## tetragonal CdMoTeO6 (P-421m)
r²SCAN+rVV10 results
magnetic moment per formula unit: 0.00 μB

## Zr6CN5 (C2/m)
r²SCAN results
magnetic moment per formula unit: 0.00 μB

## cubic FeCr2S4 (Fd-3m)
r²SCAN results
total magnetic moment per formula unit: 2.00 μB

## triclinic Co2Sc2Se5 (P-1)
r²SCAN+rVV10 results
magnetic moment: 0.00 μB/formula unit

## monoclinic In2HfS3 (P21/m)
HSEsol results
total spin moment: 0.00 μB/formula unit

## tetragonal HoMg2Au4 (I4/mmm)
vdW-DF3-opt2 results
remark: 4f moments left out
net moment per formula unit: 0.00 μB

## Sr2CoSbO6 (I4/m)
HSE results
remark: not the ground state; doubtful: the run may have ended in a false, metastable or unconverged electronic or spin state
net moment per formula unit: 0.00 μB

## orthorhombic Mn4Fe3Al (Fmmm)
r²SCAN results
net moment per formula unit: 4.55 μB

## monoclinic MnV5B8 (C2)
GGA-PBEsol results
remark: another spin order may be lower
total magnetic moment per formula unit: 1.24 μB

## Ti4NiBi2 (I4/mcm)
r²SCAN results
net magnetisation per formula unit: 0.00 Bohr magnetons

## trigonal CoPdNi (P3m1)
GGA-PBEsol results
remark: another spin order may be lower
net moment: 2.70 μB/formula unit

## antiperovskite Mn3HgN
MS2 results
remark: not the ground state
total spin moment: 10.32 μB per formula unit

## Fe5Co2PtNi2 (P4/mmm)
GGA-PBE results
remark: another spin order may be lower
total magnetic moment: 18.92 μB per formula unit

## orthorhombic Pd5Cu2In2 (Cmmm)
r²SCAN results
total magnetic moment per formula unit: 0.00 μB

## tetragonal MnFe7N2 (I4/mmm)
HSE results
remark: another spin order may be lower
net moment: 23.54 μB/formula unit

## orthorhombic Ba4Co2In2O9 (Fmmm)
r²SCAN results
total moment μ_tot: 0.00 μB per formula unit